Computed values

| Compound | Space group | System | Theory | Remark | Result |
|---|---|---|---|---|---|
| La2InN3 | #15 | - | DFT-r2SCAN | - | mean Bader effective charge QB of La 1.86 e; mean Bader effective charge QB of In 1.33 e; mean Bader effective charge QB of N -1.68 e |
| Cs2SrCdBiAs | #55 | - | DFT-HSE06 | - | computed direct band gap 0.59 eV |
| InAl3N4 | #6 | under biaxial strain of -1% in the (010) plane | DFT-PBEsol | - | mean atomic volume 11.5 Å³ per atom |
| VFeB | P-62m | (0001) surface, ending in V3B over Fe3B2 | DFT-r2SCAN | - | WF 4.08 eV |
| BiNi2ScO6 | #146 | - | r2SCAN+U and HSE06 | signs depend on the cell's orientation | piezo constant e11 -0.02 C/m²; piezo constant e14 -0.04 C/m²; piezo constant e15 -0.31 C/m²; piezo constant e22 -0.21 C/m²; piezo constant e31 0.21 C/m²; piezo constant e33 0.72 C/m² |
| Co3CrO8 | #12 | - | r2SCAN+U+rVV10 | - | E_above_hull 237 meV atom⁻¹; mass density 4.90 g cm⁻³ |
| beta′-Mg9Si5 | - | - | DFT-r2SCAN | - | average phonon frequency 218 cm⁻¹; θD (from mean phonon frequency) 418 K; maximum phonon gap 0 cm⁻¹; ZPE 40.6 meV atom⁻¹; constant-volume specific heat capacity at 298 K 0.880 J/(g K) |
| Cs7Li5As28 | #227 | - | DFT-HSE06 | - | computed energy band gap 1.85 eV |
| Y4O4Te3 | Amm2 | - | r2SCAN shifted to the HSE06 gap | - | threshold energy for direct absorption of 10 per micrometer 1.68 eV; ideal solar cell efficiency for a 0.5 μm thick absorber with direct absorption only 17.8 % |
| Pd9Ag2Sb | P4/mmm | - | DFT-r2SCAN | - | optical absorption per unit volume of a small spherical particle in water between 400 and 700 nm 18 μm²/μm³; optical absorption per unit volume of a small spherical particle in water between 700 and 1350 nm 4.0 μm²/μm³ |
| Sr3GaSn3 | #12 | - | DFT-r2SCAN | - | Ga-site Vzz 0.94 ×10²¹ V/m²; ηQ(Ga) 0.52; Ga quadrupolar coupling magnitude 3.87 MHz; highest Ga NQR frequency 2.02 MHz |
| SrFeCoSi2 | #119 | - | DFT-r2SCAN | - | Sr-site Vzz -5.05 ×10²¹ V/m²; ηQ(Sr) 0.00; Sr quadrupolar coupling magnitude 37.2 MHz; highest Sr NQR frequency 6.21 MHz; Fe-site Vzz 1.92 ×10²¹ V/m²; ηQ(Fe) 0.00 |
| KVO2(IO3)2·H2O | #19 | - | DFT-r2SCAN | - | H–O nearest-neighbor distance 0.98 Å; V–O nearest-neighbor distance 1.61 Å; I–O nearest-neighbor distance 1.79 Å; K–O nearest-neighbor distance 2.75 Å |
| amorphous HfSiO4 | - | holes trapped by the film itself, mean over sites | DFT-r2SCAN | the same calculation in HSE06 failed its lab check; a learned potential made the glass | charge-state transition level (+1/+2) referenced to the VBM -0.07 eV; charge-state transition level (0/+1) referenced to the VBM 0.12 eV; charge-state transition level (0/+2) referenced to the VBM 0.03 eV |
| Ti5ZnGa3 | P63/mcm | - | DFT-r2SCAN | - | computed energy band gap 0.00 eV |
| In3GaAlP5 | #160 | - | GFN1-xTB (tight binding) | - | lowest optical phonon frequency at Γ (imaginary shown as negative) 36.99 cm⁻¹ |
| Mg2Ir2Ge | #127 | - | DFT-r2SCAN | - | absorptive part of the interband relative permittivity at 0.5 eV 26; absorptive part of the interband relative permittivity at 0.75 eV 13; absorptive part of the interband relative permittivity at 1 eV 6.9; absorptive part of the interband relative permittivity at 1.25 eV 4.6; absorptive part of the interband relative permittivity at 1.5 eV 4.2; absorptive part of the interband relative permittivity at 2 eV 13 |
| IrSi2 | #12 | - | PET-OMAD-S (machine-learned potential) | - | formation energy -0.57 eV atom⁻¹ |
| K4(CO3)2·3H2O | #15 | - | r2SCAN+rVV10 | - | splitting of the top two valence bands 0.00 eV |
| ZrPtS4 | #13 | - | GW (G₀W₀@r2SCAN) | - | computed energy band gap 1.95 eV |
| Mg4Zn4TeSe5S2 | #121 | - | DD-r2SCANH with spin-orbit coupling | - | computed energy band gap 3.17 eV |
| CsKAgBr3 | P21/m | - | r2SCAN+rVV10 | - | mean Bader effective charge QB of Cs 0.84 e; mean Bader effective charge QB of K 0.83 e; mean Bader effective charge QB of Ag 0.43 e; mean Bader effective charge QB of Br -0.70 e |
| Ta5Ga2As | #69 | - | DFT-r2SCAN | - | elastic constant C44 122 GPa; elastic constant C55 67.3 GPa; elastic constant C66 64.8 GPa |
| ICl3 | #2 | P = 0.5 GPa | r2SCAN+D3(BJ) | - | hole eff. mass (directional harmonic avg.) 1.999 m_0 |